Q: What does PBEsol give for CaNiPt<sub>3</sub>S<sub>5</sub>O<sub>3</sub> (space group Cm) (remark: not the ground state; doubtful)?
A: The volume of the conventional unit cell is 474.0 Å³ and the number of formula units Z is 2.

Q: What does CHGNet 0.3.0 (machine-learned potential) give for In<sub>2</sub>GaAlAs<sub>4</sub> (space group Pmm2)?
A: The unit cell volume is 211.9 Å³ and the number of formula units Z is 1.

Task: estimate the SevenNet-l3i5+D3(BJ) (machine-learned potential) result for TiAs<sub>2</sub>O<sub>6</sub>ClF (space group P3).
Answer: volume of the unit cell (11 atoms) 179.3 Å³

Q: What does r²SCAN give for Ti<sub>4</sub>Mo<sub>13</sub>Re<sub>3</sub>S<sub>32</sub> (space group R3m)?
A: The unit-cell volume (hexagonal axes, 156 atoms) is 2842 Å³.

Task: estimate the PBEsol result for NaSi (space group C2/c).
Answer: volume of the unit cell (32 atoms) 741.3 Å³

Task: estimate the r²SCAN result for MgInF3 (space group Pm-3m).
Answer: cell volume V 67.55 Å³, number of atoms in the cell 5 and volume per atom 13.51 Å³

Q: What does EAM (force field) give for ZrPt<sub>5</sub>Ag<sub>2</sub> (space group I4/mmm)?
A: The unit cell volume is 260.6 Å³ and the number of formula units Z is 2.

Q: What does r²SCAN+rVV10 give for Rb<sub>3</sub>IrO<sub>2</sub> (space group Pnnm)?
A: The cell volume is 296.5 Å³, the number of atoms in the cell is 12 and the volume per atom is 24.71 Å³.

Task: estimate the PBEsol result for Ag<sub>2</sub>AlGaO<sub>4</sub> (space group C2/m).
Answer: unit cell volume 183.0 Å³ and number of atoms in the cell 16

Task: estimate the HSEsol result for CuMg<sub>7</sub>Hg<sub>23</sub>BS<sub>32</sub> (space group Cm).
Answer: cell volume (128 atoms) 3028 Å³ and volume per atom 23.66 Å³

Task: estimate the HSE06 result for LaZnAuAg (space group R3m).
Answer: volume of the unit cell (hexagonal axes, 12 atoms) 271.6 Å³

Q: What does PBEsol give for CuBSSe (space group I212121)?
A: The cell volume is 241.1 Å³, the number of atoms in the cell is 16 and the volume per atom is 15.07 Å³.

Q: What does r²SCAN give for hexagonal LiO (space group P6<sub>3</sub>/mmc)?
A: The unit cell volume is 63.28 Å³ and the number of atoms in the cell is 8.

Task: estimate the MACE-MPA-0 (machine-learned potential) result for LaCoGe<sub>2</sub>Si (space group Fmm2).
Answer: unit cell volume (20 atoms) 363.5 Å³

Task: estimate the PET-OMAD-S (machine-learned potential) result for rock-salt CaO (space group Fm-3m).
Answer: volume of the unit cell 108.3 Å³ and number of atoms in the cell 8

Q: What does vdW-DF-C09 give for YCuMg<sub>5</sub> (space group P4/mmm)?
A: The unit cell volume (7 atoms) is 157.6 Å³.